DFT results

r²SCAN+rVV10 run on P-3m1 Ag2F(10-10) on I-4 ZnIn2Se4(100) (remark: this method failed a lab check: work of separation) finished: work of separation = 0.895 J/m²
r2SCAN run on SrCa₂Al₂Ge₂ [Immm, no. 71] finished: energy of formation = -0.6 eV per atom